According to dielectric-dependent PBE0, amorphous Ta0.7Mg0.3O2.05 on 4H-SiC (remark: a learned potential made the glass) has a computed dielectric film band gap (E_g) of 5.97 eV.
According to dielectric-dependent PBE0, the interface between a-Al0.7Ta0.3O1.8 and GaN (remark: a learned potential made the glass) has a computed dielectric film band gap (E_g) of 6.64 eV.
At the dielectric-dependent PBE0 level, the interface between a-Ta0.7Zr0.3O2.35 and GaN (remark: a learned potential made the glass) shows a computed dielectric film band gap (E_g) of 5.540 eV.
According to dielectric-dependent PBE0, the interface between a-Sr0.7Sc0.3O1.15 and GaN (remark: a learned potential made the glass) has a computed dielectric film band gap (E_g) of 4.802 eV.